Simulation summary

Task: estimate the r²SCAN result for monoclinic MgTeO4 (space group P2/c).
Answer: conventional cell volume (Z = 2) 132.1 Å³

Task: estimate the vdW-DF3-opt2 result for tetragonal Y3ScPt4 (space group P4/mmm).
Answer: conventional cell volume 160.0 Å³ and number of formula units Z 1

Q: What does r²SCAN give for tetragonal Rh5CuIn4 (space group P4/mmm)?
A: The conventional cell volume (Z = 1) is 157.0 Å³ and the volume per atom is 15.70 Å³.

Task: estimate the r²SCAN result for monoclinic YLuAl2O6 (space group P2_1/c).
Answer: conventional cell volume 241.0 Å³, number of formula units Z 2 and volume per atom 12.05 Å³

Q: What does PBEsol give for monoclinic Zn4SSe2Te (space group C2/m)?
A: The conventional cell volume (16 atoms) is 301.9 Å³.

Task: estimate the r²SCAN result for tetragonal Y3Au2Si (space group P4/mmm).
Answer: conventional cell volume 136.3 Å³ and number of formula units Z 1

Task: estimate the r2SCAN+rVV10 result for triclinic Sr3Fe2O5(OH)4 (space group P1).
Answer: conventional cell volume (Z = 1) 178.0 Å³ and volume per atom 9.890 Å³

Q: What does r2SCAN+U give for trigonal Cs3KFeCrO8 (space group P3m1)?
A: The conventional cell volume is 282.9 Å³, the number of atoms in the cell is 14 and the volume per atom is 20.21 Å³.

Q: What does GFN1-xTB (tight binding) give for InAl5As6 (space group Pmm2)?
A: The conventional cell volume (Z = 1) is 267.2 Å³.

Task: estimate the PET-OMAD-S (machine-learned potential) result for LiPbAlBi2 (space group Pmmm) (remark: doubtful: it relaxed to a cell whose proportions differ from the given one's by over 8%).
Answer: conventional cell volume (5 atoms) 158.6 Å³

Task: estimate the PET-OMat-S (machine-learned potential) result for rhombohedral V2CrMn3 (space group R-3m).
Answer: conventional cell volume (hexagonal axes, 18 atoms) 215.8 Å³

Task: estimate the PET-OMat-S+D3(BJ) (machine-learned potential) result for tetragonal InGa4As5 (space group I-4).
Answer: conventional cell volume 479.7 Å³ and number of formula units Z 2

Task: estimate the GAM result for Zn6Se2TeS3 (space group P1).
Answer: conventional cell volume (Z = 1) 284.1 Å³

Q: What does PBEsol give for tetragonal MnFe3N (space group P4/mmm)?
A: The conventional cell volume (5 atoms) is 51.37 Å³ and the volume per atom is 10.27 Å³.

Q: What does HSE06 give for tetragonal LaAuZnAl2 (space group I-4m2)?
A: The conventional cell volume is 206.7 Å³ and the number of atoms in the cell is 10.

Q: What does vdW-DF2 give for half-Heusler ZrCoSb (space group F-43m)?
A: The conventional cell volume (12 atoms) is 244.4 Å³.

Q: What does r²SCAN give for tetragonal Ra5BiSc2O7 (space group P4/mmm)?
A: The conventional cell volume (Z = 1) is 326.1 Å³ and the volume per atom is 21.74 Å³.

Q: What does PBEsol give for tetragonal Mg2Y2AgAu3 (space group I4mm)?
A: The conventional cell volume is 321.1 Å³ and the number of formula units Z is 2.

Task: estimate the r²SCAN result for rhombohedral Sr2AuN (space group R3m).
Answer: conventional cell volume (hexagonal axes, Z = 3) 290.0 Å³

Q: What does RPBE give for cubic Al3NiN (space group Pm-3m)?
A: The conventional cell volume is 61.21 Å³ and the number of atoms in the cell is 5.

Q: What does r²SCAN give for orthorhombic CsCr5Se8 (space group Immm)?
A: The conventional cell volume (Z = 2) is 633.1 Å³.

Task: estimate the PET-OMat-S (machine-learned potential) result for CsB2C6 (space group Amm2).
Answer: conventional cell volume 285.3 Å³ and number of formula units Z 2

Task: estimate the PBEsol result for cubic Ba2P (space group Fm-3m).
Answer: conventional cell volume 429.9 Å³, number of formula units Z 4 and volume per atom 35.82 Å³

Q: What does vdW-DF-C09 give for cubic SrTiO3?
A: The conventional cell volume (5 atoms) is 59.27 Å³ and the volume per atom is 11.85 Å³.